When Sr<sub>4</sub>Zr<sub>3</sub>PbO<sub>12</sub> [No. 229] is calculated with BEEF-vdW (remark: without LO-TO splitting), the maximum zone-center phonon frequency (no LO-TO splitting) is 774 cm-1.
When NiCuGa<sub>2</sub> [No. 119] is calculated with DFT-HSE06 (remark: without LO-TO splitting), the maximum zone-center phonon frequency (no LO-TO splitting) is 227 cm-1.
When Ba<sub>4</sub>ZnO<sub>5</sub> [No. 79] is calculated with DFT-PBEsol (remark: without LO-TO splitting), the maximum zone-center phonon frequency (no LO-TO splitting) is 456 cm-1.